AlGa<sub>3</sub>Sb<sub>4</sub> (P-43m, cubic), Si at the Ga position; HSE06 hybrid DFT; transition level above valence band (+1/0): 1.05 eV; transition level below conduction band (+1/0): 0.01 eV
WBaO<sub>4</sub>-II, C at the O position, Wyckoff position 4e at (0.22, 0.73, 0.55); HSE06 hybrid DFT (remark: further charges may be stable); transition level above valence band (0/-2): 3.59 eV; transition level below conduction band (0/-2): 1.54 eV
CuY<sub>3</sub>GeSe<sub>7</sub> (P6<sub>3</sub>, hexagonal), Sb at the Ge position; r2SCAN with HSE06 band edges; transition level above valence band (+1/0): 1.16 eV; transition level below conduction band (+1/0): 0.90 eV; transition level above valence band (0/-1): 1.37 eV; transition level below conduction band (0/-1): 0.69 eV
As<sub>2</sub>SeS<sub>2</sub> (P2<sub>1</sub>/c, monoclinic), N at the Se position; HSE06 hybrid DFT; transition level above valence band (+1/0): 0.34 eV; transition level below conduction band (+1/0): 1.45 eV; transition level above valence band (0/-1): 0.62 eV; transition level below conduction band (0/-1): 1.17 eV
YF<sub>3</sub> (P6<sub>3</sub>/m, hexagonal), Zr at the Y position; HSE06 hybrid DFT; transition level above valence band (+1/0): 7.54 eV; transition level below conduction band (+1/0): 2.89 eV; transition level above valence band (0/-1): 9.25 eV; transition level below conduction band (0/-1): 1.18 eV; transition level above valence band (-1/-2): 9.60 eV; transition level below conduction band (-1/-2): 0.83 eV
Y3BiO7 (P-1), Y on Bi's site, site 1b at 0 0 0.5; HSE06 hybrid DFT (remark: further charges may be stable); transition level above valence band (-1/-2): 0.86 eV; transition level below conduction band (-1/-2): 2.19 eV
β-Cs<sub>2</sub>I<sub>4</sub>O<sub>11</sub>, C at the O position, Wyckoff position 4e at (0.06, 0.75, 0.72); r2SCAN with HSE06 band edges; transition level above valence band (+1/0): 1.90 eV; transition level below conduction band (+1/0): 2.43 eV; transition level above valence band (-1/-2): 3.08 eV; transition level below conduction band (-1/-2): 1.25 eV
HT-clinoenstatite MgSiO<sub>3</sub>, Cl at the O position, Wyckoff position 8f (0.12, 0.25, 0.16); r2SCAN with HSE06 band edges (remark: further charges may be stable); transition level above valence band (+1/-1): 5.32 eV; transition level below conduction band (+1/-1): 1.26 eV